Calculated properties

| Crystal | Space group | Theory | M_tot [μB per formula unit] |
|---|---|---|---|
| CeNbCo7 | R-3m | DFT-PBE | 6.26 |